First-principles data

1. β-GeS2 (P21/c), interstitial H, in the growth that favours it most: r2SCAN+rVV10 with HSE06 band edges midgap formation energy 1.35 eV
2. NaDySe₂ (#166), Se-site Br (Br_Se), growth conditions most conducive to defect formation: r2SCAN+rVV10 with HSE06 band edges midgap formation energy -0.44 eV